Simulation summary

We ran r²SCAN on RbBiF₆ (space group Fm3̄m) and found that its D_calc is 3.08 g/cm^3, its decomposition energy (negative if stable) is 34 meV per atom and its atomization energy per atom is 3.37 eV atom⁻¹.
When YPtSi₂ (space group Immm) is calculated with r²SCAN, the D_calc is 7.85 g/cm^3, the decomposition energy (negative if stable) is 1 meV per atom, the atomization energy per atom is 5.83 eV atom⁻¹ and the N(E_F) is 0.22 per eV per atom.
When EuMgGe (space group Pnma) is calculated with r²SCAN, the D_calc is 5.67 g/cm^3, the decomposition energy (negative if stable) is -81 meV per atom, the atomization energy per atom is 3.25 eV atom⁻¹ and the N(E_F) is 0.41 per eV per atom.
We ran GGA-PBEsol on NaGaI3Cl (space group P21/c) and found that its D_calc is 3.92 g/cm^3.
We ran r2SCAN+rVV10 on WS₄ (space group Cm) and found that its D_calc is 5.00 g/cm^3, its decomposition energy (negative if stable) is 47 meV per atom and its atomization energy per atom is 4.64 eV atom⁻¹.
We ran r²SCAN on CaPt₂Si₂ (space group I4/mmm) and found that its D_calc is 9.27 g/cm^3, its decomposition energy (negative if stable) is 52 meV per atom, its atomization energy per atom is 5.52 eV atom⁻¹ and its N(E_F) is 0.47 per eV per atom.
When Cs₅Au₂Cl₃ (space group P2/m) is calculated with r2SCAN+rVV10, the D_calc is 5.49 g/cm^3, the decomposition energy (negative if stable) is 10 meV per atom and the atomization energy per atom is 3.07 eV atom⁻¹.
We ran GGA-PBE on BaCaGe (space group P6₃/mmc) and found that its D_calc is 4.22 g/cm^3, its decomposition energy (negative if stable) is 165 meV per atom, its atomization energy per atom is 2.94 eV atom⁻¹ and its N(E_F) is 0.09 per eV per atom.
When anti-CdI2-type Ag₂F is calculated with r²SCAN, the D_calc is 8.77 g/cm^3, the decomposition energy (negative if stable) is -60 meV per atom, the atomization energy per atom is 3.05 eV atom⁻¹ and the N(E_F) is 0.11 per eV per atom. When it is measured, the density is 8.64 g/cm³.
We ran r2SCAN+U on spinel LiGaCr₄O₈ and found that its D_calc is 4.87 g/cm^3 and its decomposition energy (negative if stable) is -26 meV per atom.
We ran r2SCAN+rVV10 on RaBa₂Cl₆ (space group P6̄2m) and found that its D_calc is 4.44 g/cm^3, its decomposition energy (negative if stable) is 11 meV per atom and its atomization energy per atom is 4.55 eV atom⁻¹.
When Ac₂MnPdO₆ (space group R3̄) is calculated with r2SCAN+U, the D_calc is 9.04 g/cm^3.
When La₂Pt₂O₅ (space group P4₂/m) is calculated with r²SCAN, the D_calc is 9.73 g/cm^3, the decomposition energy (negative if stable) is -41 meV per atom and the atomization energy per atom is 6.09 eV atom⁻¹.
When NiTiF₆ (space group R3̄) is calculated with r2SCAN+U, the D_calc is 3.63 g/cm^3 and the decomposition energy (negative if stable) is -46 meV per atom.
When CrVO4-type TiPO4 (space group Cmcm) is calculated with r²SCAN, the D_calc is 3.55 g/cm^3, the decomposition energy (negative if stable) is 19 meV per atom and the atomization energy per atom is 6.02 eV atom⁻¹.
We ran r²SCAN on NdMn2Ge2 (space group I4/mmm) and found that its D_calc is 6.98 g/cm^3, its decomposition energy (negative if stable) is -116 meV per atom and its N(E_F) is 0.52 per eV per atom.